compound; space group; method; signed spin polarisation of the current (majority +, minority −) [%]; ħω_p (minimum over directions) [eV]; plasma frequency maximized over polarization directions [eV]; resistivity scaling figure of merit ρ0 × λ [10⁻¹⁶ Ω m²]; resistivity × electron MFP, best axis [10⁻¹⁶ Ω m²]; ρλ along the worst axis [10⁻¹⁶ Ω m²]
Ag3Au3In; R3; r²SCAN; 0.00; 7.21; 7.78; 10.4; 10.0; 11.4
Li2BaSi; Pmmn, no. 59; r²SCAN; 0.00; 0.63; 0.97; 216.0; 148.9; 298.2
Sc2NS; P63/mmc, no. 194; r²SCAN; 0.00; 1.55; 4.56; 15.1; 10.7; 83.1
Ca3Au; Pm-3m, no. 221; r²SCAN; 0.00; 1.93; 1.93; 41.1; 41.1; 41.1